DFT results

With r2SCAN+rVV10, we obtain for rhombohedral NaYS2(0001) deposited on cubic BaSnO3(100), lattice match 3 a work of separation (WoS) of 1.04 J/m², a closest atomic contact across the interface of 2.25 Å and an interfacial dipole of -1.78 eV. With DFT-r2SCAN, we obtain for La2MgRh4Ga3 (P-4m2, #115) a cell volume per atom of 19 Å3/atom. With r2SCAN+rVV10, we obtain for cubic Nb3Sn(100) deposited on cubic MnSe(100) a closest atomic contact across the interface of 2.80 Å and an interfacial dipole of 0.62 eV. With HSE06 + spin-orbit coupling, we obtain for free carriers (electrons) in Ba2Lu2O5 (Ima2, #46) a thermopower S with 1e+18 carriers/cm³ at 300 K of -408 μV K⁻¹, a thermopower S with 1e+19 carriers/cm³ at 300 K of -217 μV K⁻¹ and a thermopower S with 1e+20 carriers/cm³ at 300 K of -72 μV K⁻¹. Calculations on CaBiFe2O6 (R3, #146) with r2SCAN+U yield a Fe-projected spin moment magnitude from a calculation with spin-orbit coupling of 3.89 Bohr magnetons, an O-projected spin moment magnitude from a calculation with spin-orbit coupling of 0.12 Bohr magnetons and a total ms (with SOC) of 0.98 μB per formula unit. Calculations on Na5Br4Cl (Immm) with r2SCAN+rVV10 yield a cell volume per atom of 25 Å3/atom. Calculations on KAuBr2Cl2 (C2/c) with r2SCAN+rVV10 yield an E above hull of 0.0 meV/atom, a cohesive energy (E_coh) of 2.73 eV/atom, a ρ_calc of 4.54 g/cm³ and a SOC-corrected formation energy of -1.011 eV/atom. Calculations on Mg2Ni12P7 (P-6, #174) with DFT-r2SCAN yield a density of states at the Fermi level of 0.64 per eV per atom. With DFT-r2SCAN, we obtain for SrPdF6 (R-3, #148) a bulk modulus divided by modulus of rigidity of 2.27, a longitudinal wave speed cL of 2.72 km s⁻¹, a transverse acoustic velocity of 1.43 km s⁻¹, an average speed of sound of 1.60 km s⁻¹, a characteristic Debye temperature Θ of 193 K and a minimum lattice thermal conductivity of 0.51 W/(m K). Calculations on C12H23N2P (Cmc21) with r2SCAN+rVV10 yield an electron effective mass me* along the c direction of 2.3 m_e, a b-axis electron effective mass of 4.7 m_e and a conduction-band effective mass along a of 9.7 m_e. Calculations on CoPd12Cu6 (R-3, #148) with DFT-r2SCAN yield a mean net atomic charge of Co from Bader analysis of 0.61 e, a mean net atomic charge of Pd from Bader analysis of -0.18 e and a mean net atomic charge of Cu from Bader analysis of 0.25 e. Calculations on BaLa2FeS5 (I4/mcm, #140) with r2SCAN+U (remark: without LO-TO splitting) yield a highest phonon wavenumber at q = 0 (without LO–TO splitting) of 363 cm⁻¹. Calculations on TiPdAu4 (P2_1/m, #11) with DFT-r2SCAN yield a Pd NQCC (absolute value) of 147 MHz and a max. NQR freq. (Pd) of 44.0 MHz. Calculations on the (010) surface plane of FrPbBi (Imm2, #44) (14.3 Å thick film) with optPBE-vdW yield a surface electron affinity χ of 3.1 eV. Calculations on L11 PtCu (at 6 gigapascals) with MEAM (force field) yield a softest optical mode frequency at q = 0 (negative if unstable) of 105.0 cm⁻¹. Calculations on hole carriers in BaMg2FeH8 (P-3m1, #164) with r2SCAN + spin-orbit coupling (remark: The holes are so heavy that they may hop rather than move in bands, which the calculation assumes) yield a thermopower S with 1e+18 carriers/cm³ at 900 K of 866 μV K⁻¹, a thermopower S with 1e+19 carriers/cm³ at 900 K of 668 μV K⁻¹, a thermopower S with 1e+20 carriers/cm³ at 900 K of 469 μV K⁻¹ and a thermopower S with 1e+21 carriers/cm³ at 900 K of 270 μV K⁻¹. With DFT-r2SCAN, we obtain for Sc10Ge3Si3 (P-62m, #189) a total e–ph coupling constant of 0.24, a share of the total EPC constant due to the three lowest-frequency phonon branches of 15 %, a superconducting Tc of 0.00 K, an anisotropic superconducting transition temperature of 0.00 K, a renormalized Sommerfeld coefficient γ0(1 + λep) of 27 mJ/(K² mol of formula units) and a D(EF) including both spins of 0.57 per eV per atom. With DFT-r2SCAN, we obtain for Sc2MnInC (P4/mmm) a rigidity modulus of 80.3 GPa, an E-modulus of 191 GPa, a Poisson coefficient of 0.19, a ρ_calc of 5.34 g/cm³, a bulk modulus under hydrostatic loading of 104 GPa and an AU of 0.20. Calculations on RbTl4Br2Cl3 (Immm, #71) with r2SCAN+rVV10 yield a shortest Tl–Cl bond length of 3.19 Å, a shortest Rb–Cl bond length of 3.24 Å and a shortest Tl–Br bond length of 3.25 Å. With r2SCAN+rVV10, we obtain for AgSn2Se4 (Fd-3m, #227) a lightness (L*) of 61, a redness (a*) of -3, a CIELAB yellow-blue coordinate b* of -2 and a colour coordinate C* (CIELAB) of 4. Calculations on CmPS3 (I-42m, #121) with r2SCAN+rVV10 yield a formation energy from the elements of -1.1 eV/atom. Calculations on Nb4Sn3 (I4/mmm, #139) with DFT-r2SCAN (remark: metallic, and in good metals electrons carry most of the heat) yield a bulk modulus divided by modulus of rigidity of 2.02, a longitudinal wave speed cL of 5.25 km s⁻¹, a transverse acoustic velocity of 2.87 km s⁻¹, an average speed of sound of 3.20 km s⁻¹, a characteristic Debye temperature Θ of 353 K and a minimum lattice thermal conductivity of 0.84 W/(m K). Calculations on a-La0.5Hf0.28Nb0.22O1.86 with r2SCAN+rVV10 (remark: a learned potential made the glass; this method failed its lab check; its conductivities tend to be low) yield a κAF(100 K) of 0.386 W/(m K), a κAF(150 K) of 0.513 W/(m K), a κAF(200 K) of 0.605 W/(m K), a κAF(250 K) of 0.670 W/(m K), a κAF(400 K) of 0.772 W/(m K) and a κAF(500 K) of 0.803 W/(m K). With r2SCAN with HSE06 band edges, we obtain for a Fe-on-Ta substitution in Ta9VO25 (I-4, #82) (on the 8g position, fractional coordinates 0.12, 0.68, 1.0) (remark: further charges may be stable) a number of unpaired electrons (q = +2) of 1, a number of unpaired electrons (q = 0) of 3, a number of unpaired electrons (q = -1) of 4, a number of unpaired electrons (q = -2) of 5 and a number of unpaired electrons (q = -3) of 4. With DFT-r2SCAN, we obtain for Fe2Sb (P4/nmm, #129) (remark: metallic, and in good metals electrons carry most of the heat) a bulk modulus divided by modulus of rigidity of 2.03, a longitudinal wave speed cL of 4.41 km s⁻¹, a transverse acoustic velocity of 2.41 km s⁻¹, an average speed of sound of 2.68 km s⁻¹, a characteristic Debye temperature Θ of 315 K and a minimum lattice thermal conductivity of 0.80 W/(m K). With PBE0, we obtain for Al on Zr's site next to Sc on Zr's site in monoclinic ZrO2 (P21/c) (remark: the host may rearrange around Al_Zr–Sc_Zr(0)) a (-2/0) transition level above the valence band of 1.73 eV. Calculations on HfS (I4_1md, #109) with MS1 yield a cell volume per atom of 17 Å3/atom. With r2SCAN+rVV10, we obtain for La2PTe (R-3m, #166) a principal component of the electric field gradient at the tellurium site of 1.46 ×10²¹ V/m² and a Te-site field-gradient asymmetry parameter of 0.00. With r2SCAN+rVV10, we obtain for Rb2Pd3P2 (C2, #5) a lightness (L*) of 63, a redness (a*) of 14, a CIELAB yellow-blue coordinate b* of 5 and a colour coordinate C* (CIELAB) of 15. With DFT-r2SCAN, we obtain for Mn3PdP2 (Pmc2_1, #26) a density of states at the Fermi level of 0.10 per eV per atom. Calculations on KTlTe2 (I4/mcm, #140) with r2SCAN+D4 yield a calculated widest DOS gap near the Fermi level EF of 0.271 eV and a calculated electronic gap between occupied and empty levels of 0.271 eV. With DFT-PBEsol, we obtain for Ag2Zn3Ga3 (R32, #155) a cell volume per atom of 16 Å3/atom.